ordered In0.5Ga0.5P0.75As0.25 in R3m (on the lattice of In2Ga2P3Sb) was studied in HSE06, where its calculated bandgap equals 0.9 eV.

Within PBEsol, Nb5Mn4Ru in P4/mmm is found to have a DOS near EF (about ±0.2 eV) of 0.521 states/eV per atom.

Within r2SCAN, the (100) face of VO2 in Pbcn is found to have a specific surface energy of 0.8 J/m^2.

Within r²SCAN+rVV10, Rh(110)/Ti5Si4(101) is found to have a work of separation W_sep of 5.51 J/m^2, a shortest film–substrate distance of 2.26 Å and a contact potential difference (CPD) of -0.117 eV.

Within r2SCAN, IrAsO4 in I4_1md is found to have an a-axis lattice constant of 6.388 Å, a unit cell dimension c of 6.037 Å, a density of 8.928 g/cm3, an average nearest-neighbor distance ⟨dNN⟩ of 1.871 Å and an avg. distance from As to its 6 NNs of 1.896 Å.

Within HSE06, DyCuOSe in P4/nmm is found to have an optical dielectric constant of 6.51, a refraction index of 2.55, a birefringence of 0.176, a reflectivity below the band gap of 0.191 and an electronic dipole polarizability of 10.1 Å³ per formula unit.

Within SG4, YBO2Se in Cmc21 (+1.2% uniaxial strain along [010]) is found to have an E(ε) − E(0) of 0.438 meV/atom and an axial stress under uniaxial loading (tensile positive) of 0.732 GPa.

La2Pd4AlSn3 in P-4m2 was studied in r2SCAN, where its reflectance dip wavelength equals 400 nm and its reflectivity at the dip wavelength equals 30 %.

Within r2SCAN, La2Pt3ZnSi4 in P-4m2 is found to have an elastic constant C11 of 229 GPa, an elastic constant C12 of 76.1 GPa, an elastic constant C13 of 108 GPa, an elastic constant C33 of 213 GPa, an elastic constant C44 of 78.0 GPa and an elastic constant C66 of 46.6 GPa.

Ac2AgIn3 in Cm was studied in r2SCAN, where its Ac 6d PDOS per atom integrated over occupied states equals 2.2, its band center ε_6d − EF of occupied Ac states equals -2.39 eV, its Ac 5f PDOS per atom integrated over occupied states equals 0.3, its band center ε_5f − EF of occupied Ac states equals -2.46 eV, its Ag 4d PDOS per atom integrated over occupied states equals 9.7 and its band center ε_4d − EF of occupied Ag states equals -5.03 eV.

SiTeS in Pnnn was studied in r²SCAN+D4, where its density equals 3.44 g/cm3 and its E_hull (compound itself excluded from the hull) equals 32 meV/atom.

Within Stillinger-Weber (force field), CdHg3ZnSTe4 in Cm is found to have a bulk elastic modulus of 48 GPa.

BaCa2Ti2O7 in I4/mmm was studied in HSE06, where its calculated bandgap equals 3.2 eV.

Within r2SCAN, LaAg3 in Cmcm is found to have a ⟨q_Bader⟩(La) of 1.53 e and a ⟨q_Bader⟩(Ag) of -0.51 e.

Within r2SCAN, AcNi3Cu2 in P6/mmm is found to have an interband part of Im ε(ω) at a photon energy of 3 eV of 14 and an interband part of Im ε(ω) at a photon energy of 5 eV of 6.8.

Y3Mg3Pt2Ga in P-62m was studied in r2SCAN, where its lightness in the CIE L*a*b* color space equals 81, its CIE a* equals -3, its yellowness (b*) equals 4 and its CIELAB chroma C* equals 5.